According to r2SCAN+rVV10, C10H4O2S2 [P21/c] has an energy above hull of 273 meV/atom, a cohesive energy of 5.54 eV/atom and a density of 1.78 g/cm³. At the HSE06 hybrid DFT level, chalcopyrite CaGeN2 shows a calculated least direct gap of 3.91 eV. According to r2SCAN with HSE06 band edges, the point defect F_O in copper mercury oxide (Cu2HgO4) [I41/a, no. 88] (remark: further charges may be stable) has a unpaired electrons (charge +1) of 0.00 and a unpaired electrons (charge 0) of 1. According to r2SCAN meta-GGA, the Mg-Pd-Au compound Mg3PdAu [Cmcm, no. 63] has an absorption of a small sphere in water (400 to 700 nm) of 20 μm²/μm³ and an absorption of a small sphere in water (700 to 1350 nm) of 2.7 μm²/μm³.